AuBiOTe (Cmme) | PET-MAD-S 1.6 (machine-learned potential) | cell volume V: 350.4 Å³ | number of atoms in the cell: 16 | volume per atom: 21.90 Å³
Cu5Si2S (P-1) | r²SCAN | cell volume V: 1146 Å³ | number of atoms in the cell: 80
Sr2TlIn intermetallic (No. 225) | r²SCAN | unit cell volume (16 atoms): 542.7 Å³ | volume per atom: 33.92 Å³
FeSi-type rhenium monosilicide | HSE06 | volume of the conventional unit cell (Z = 4): 107.4 Å³
Y9ScB14O3 (No. 156) | r²SCAN | unit cell volume: 331.6 Å³ | number of formula units Z: 1 | volume per atom: 12.28 Å³
LiNbIrGa intermetallic (No. 216) | r²SCAN | conventional cell volume (16 atoms): 229.9 Å³
silver(I) nitrate (No. 167) | GGA-PBEsol | conventional cell volume (hexagonal axes): 381.2 Å³ | number of atoms in the cell: 30
Hf4Pt3Au intermetallic (No. 6) | HISS | unit cell volume: 150.8 Å³ | number of formula units Z: 1